First-principles data

According to r²SCAN, monoclinic Ca3Ga2Al4 intermetallic [C2/m] has a modulus of rigidity of 38.4 GPa, a Young's modulus of 91.9 GPa, a Poisson's ratio ν of 0.20, a density of 2.99 g/cm^3, an incompressibility K of 46.8 GPa and a universal elastic anisotropy index of 0.83. At the r²SCAN level, Zr_Al-H_i in wurtzite aluminum nitride shows a metastable E(+/2+) - E_VBM of 2.75 eV and a metastable E(0/+) - E_VBM of 0.85 eV. At the r2SCAN+rVV10 with HSE06 band edges level, tetragonal YSi2(103) on monoclinic LaNbO4(010) (remark: this method failed a lab check: a barrier's change between two metals on one substrate) shows an Ec − EF at the interface of 0.77 eV and an EF − Ev at the interface of 4.50 eV. According to r2SCAN+rVV10 with HSE06 band edges, Fd-3m CoAl2O4(111) on R-3m RbTmO2(0001) (remark: 4f levels left out) has a valence band offset (film relative to the substrate) of -1.98 eV and a conduction band offset (film relative to the substrate) of -2.01 eV. At the r²SCAN level, monoclinic hafnium iron silicide Hf2FeSi2 [C2/m] shows a N(EF) with SOC of 0.45 per eV per atom and a SOC-corrected cohesive energy of 5.94 eV/atom. At the r²SCAN level, monoclinic lithium neptunium titanium sulfide Li3Np2TiS6 [C2/m] shows a zz component of the Ti electric-field-gradient tensor in its principal axis system of 4.92 ×10²¹ V/m², a ηQ(Ti) of 0.26, an unsigned quadrupole coupling constant (QCC) of Ti of 29.4 MHz and a position of the highest-frequency peak in the titanium NQR spectrum of 6.26 MHz. According to r2SCAN with HSE06 band edges, the Te_As defect in monoclinic ordered TiRhSb0.5As0.5 [Pm] (1b site (0.62, 0.5, 0.37)) has an E(0/+) - E_VBM of 1.48 eV and an E_CBM - E(0/+) of 0.01 eV. According to r2SCAN+U, Ba2CuIr3O12 [P-1] has an O 2p orbital occupancy per atom of 4.9 and a DOS-weighted average of E − EF over occupied O 2p states of -3.66 eV.